DFT results

r2SCAN predicts that Ca2NiGe3 (Fmmm) has a reflectance (λ = 450 nm) of 42 %, a reflectance (λ = 550 nm) of 43 %, a reflectance (λ = 633 nm) of 41 % and a reflectance (λ = 650 nm) of 41 %.
r2SCAN predicts that the (100) face of AgS$_2$O$_6$F$_2$ (P2$_1$/c, no. 14) (O-terminated, with SO beneath, from the bulk band edges) has a conduction band minimum below the vacuum level of 7.90 eV.
HSE06 predicts that Cd$_3$BeS$_4$ (I$\bar{4}$2m, no. 121) has a calculated E$_g$^dir of 2.71 eV and a bandgap calculated with spin–orbit coupling (SOC) of 2.69 eV.
r²SCAN+rVV10 predicts that Pd(111) on Sc2O3(110) (bixbyite structure) (remark: this method failed a lab check: a work of adhesion's change between two substrates) has an interface separation energy of 1.39 J/m², a W$_{ad}$ (capped at 2γ_metal) of 1.39 J/m² and a contact angle (CA) of 105 °.
HSE06 predicts that CuFeV2O7 (C2) has a magnitude of the largest Fe magnetic moment within atomic spheres of 4.00 μ_B.
r2SCAN predicts that Pd2BiTe (P-6m2) has an rms group velocity of electrons at the Fermi energy of 7.09 10⁵ m/s, an a-axis plasma frequency of 5.46 eV, an unscreened plasma frequency along b of 5.46 eV and an ω$_p$,c of 4.78 eV.
r²SCAN+rVV10 gives C$_{16}$H$_{12}$CoN$_8$ (P$\bar{1}$, no. 2) a hole effective mass at 13° from [011] of 1.6 m0 and a hole effective mass at 26° from [01$\bar{1}$] of 3.6 m0.
r2SCAN gives Zr$_2$PS (R3m, no. 160) an interband contribution to ε$_2$ at 0.5 eV of 36, an interband contribution to ε$_2$ at 0.75 eV of 46, an interband contribution to ε$_2$ at 1 eV of 34, an interband contribution to ε$_2$ at 1.25 eV of 24, an interband contribution to ε$_2$ at 1.5 eV of 22 and an interband contribution to ε$_2$ at 2 eV of 18.
HSE06 gives a substitutional Zr impurity at the La site ($\mathrm{Zr_{La}}$) in Ca$_2$LaNbO$_6$ (Pc, no. 7) an E(+1/0) - E$_{VBM}$ of 4.31 eV and an E$_{CBM}$ - E(+1/0) of 0.79 eV.
r2SCAN predicts that Sc$_3$Co$_4$Al (Pmmm, no. 47) has a ρλ along the worst axis of 35.7 ×10⁻¹⁶ Ω m².
r²SCAN+DMFT at 600 K with a fixed double counting gives D019 Fe3Ge (P63/mmc) (double counting: fixed, kelvin: 600) a magnetic-ion character at the poorer band edge in DMFT, set to 0 if gapless or if a wide band determines the gap of 0.00 %.
PBEsol gives KNa$_7$Se$_4$ (P$\bar{4}$3m, no. 215) a birefringence n$_∥$ − n$_⊥$ relative to the optic axis of 0.000.
r2SCAN predicts that Ti$_3$SiC$_3$ (P6$_3$mc, no. 186) has a ΔH$_f$ of -0.76 eV per atom.
r²SCAN + SOC gives hole transport in CdPd$_3$O$_4$ (Pm$\bar{3}$n, no. 223) (remark: The undoped crystal's own electrons and holes change the coefficient by 10 μV/K or more up to 10²⁰ per cm³ at 300 K, up to 10²¹ at 600 K and up to 10²¹ at 900 K, and the second set's often at heavier doping and lower temperature too. Those values, of which some even have their sign reversed, hang on the overlap, and on giving electrons and holes the same relaxation time. r2SCAN can close a real gap) a Seebeck coefficient at 600 K and a carrier concentration of 1e+18 cm⁻³ of 18 μV/K, a Seebeck coefficient at 600 K and a carrier concentration of 1e+19 cm⁻³ of 19 μV/K, a Seebeck coefficient at 600 K and a carrier concentration of 1e+20 cm⁻³ of 30 μV/K and a Seebeck coefficient at 600 K and a carrier concentration of 1e+21 cm⁻³ of 90 μV/K.
HSE06 predicts that the (010) surface of Ag2TeS3 (Cc) (ending in S over Ag and S, from the bulk band edges) has an E$_{vac}$ − E$_{VBM}$ of 5.94 eV.
r2SCAN gives Al_Si substitutional impurity at the WSi$_2$(110)∥Si(111) interface (1.95×10¹⁴/cm²) (remark: an idealized interface; this method failed its lab check) an n-type Schottky barrier Φ$_{Bn}$ of 0.46 eV and a hole Schottky barrier height of 0.32 eV.